Simulation summary

ZrIrGe [P-6m2] by vdW-DF-cx => cell volume (Z = 1) 49.84 Å³, volume per atom 16.61 Å³
CsK2CdI5 [I4/mcm] by r2SCAN+rVV10 => cell volume (36 atoms) 1505 Å³